[HSE06 + SOC] Nb2Co2GaBi (I-42d), holes: 900 K Seebeck coefficient when doped to 1e+18 carriers per cubic centimeter = 737 μV/K, 900 K Seebeck coefficient when doped to 1e+19 carriers per cubic centimeter = 600 μV/K, 900 K Seebeck coefficient when doped to 1e+20 carriers per cubic centimeter = 405 μV/K, 900 K Seebeck coefficient when doped to 1e+21 carriers per cubic centimeter = 226 μV/K
[RPA+ on r2SCAN's orbitals] rhombohedral AlLaO3, Cl diffusing interstitially, 1+ charge state (remark: this method missed its lab check): E_mig for diffusion in three dimensions = 1.92 eV
[DFT (r2SCAN)] La2Pd3Cu (Pmm2): main component V_zz of the EFG tensor at Cu = 5.89 ×10²¹ V/m², copper electric field gradient (EFG) asymmetry parameter = 0.15, size of the Cu NMR quadrupolar coupling C_Q = 31.3 MHz, highest-frequency Cu NQR line = 15.7 MHz
[r2SCAN+rVV10] InZn3Sb3 (R-3): unscreened Drude plasma energy = 3.61 eV, lowest bare plasma energy over all polarisations = 2.82 eV, energy of the lowest plasmon mode = 13.67 eV, total solar absorptance of an opaque surface = 46 %, visible light transmittance of a 10 nm film = 22 %, spectral width of the indefinite-permittivity range = 0.00 eV
[DFT (r2SCAN)] low albite (AlNaSi3O8): maximum polar-mode LO frequency ω_LO = 1227 cm^-1
[DFT (r2SCAN)] ZnCo (Pmma): σ_abs/V for a small spherical nanoparticle in water at λ = 400–700 nm = 16 μm²/μm³, σ_abs/V for a small spherical nanoparticle in water at λ = 700–1350 nm = 3.9 μm²/μm³
[DFT (r2SCAN)] ordered Zr0.5Ti1.5As (I4mm): real permittivity ε′ at 633 nm = -2.0, imaginary dielectric function ε_2(633 nm) = 19
[DFT (r2SCAN)] ordered ferroelectric Hf0.5Zr0.5O2 (Pc), B diffusing interstitially, 1- charge state: migration energy barrier along the [0 0 1] direction = 1.51 eV, upper bound on the migration barrier in the (0 1 0) plane = 2.00 eV, upper limit of the migration energy for three-dimensional diffusion = 2.74 eV
[r2SCAN+U] tetragonal VPbO3: density ρ = 7.42 g cm⁻³, energy above the convex hull of competing phases = 15 meV/atom
[DFT (r2SCAN)] Au4CuSi (P-1) (remark: metallic, and in good metals electrons carry most of the heat): Pugh's ratio B/G = 5.49, longitudinal sound velocity = 3.32 km s⁻¹, transverse elastic wave velocity v_t = 1.27 km s⁻¹, average sound speed v_avg = 1.44 km s⁻¹, Debye characteristic temperature = 167 K, amorphous limit of the lattice thermal conductivity = 0.50 W/(m K)
[DFT (r2SCAN)] LaAg10Al2 (Fmmm), (012) surface: work function = 4.03 eV
[SevenNet-0 (machine-learned potential)] Au2HfMg (Fm-3m): frequency of the lowest Γ-point optical mode (negative values denote imaginary frequencies) = 54.95 cm^-1